r2SCAN+rVV10 with HSE06 band edges run on SrMg2Bi2 (P-3m1), Te on Bi's site, in the growth that favours it most finished: defect formation energy E^f for a mid-gap Fermi level = 0.26 eV
r²SCAN run on tetragonal MnPd₇As₂ (I4/mmm) finished: compression modulus = 155 GPa
HSE06 run on cubic MgScPdSn (F4̄3m) finished: theoretical electronic band gap = 0.00 eV
r²SCAN run on monoclinic Sc₃PSe₂ (C2/m) finished: modulus of rigidity (G) = 58.3 GPa, elastic modulus (E) = 144 GPa, Poisson ratio = 0.23, density = 4.50 g/cm³, inverse volume compressibility = 90.0 GPa, A^U = 0.44